* MoW3 [Immm]: r2SCAN meta-GGA distance to the convex hull 2 meV/atom, cohesive energy (E_coh) 7.39 eV/atom, electronic density of states at the Fermi level N(EF) 0.40 per eV per atom, unrenormalized Sommerfeld coefficient γ0 3.80 mJ/(mol K²), theoretical density 16.97 g cm⁻³, spin-orbit-corrected formation energy per atom 0.005 eV/atom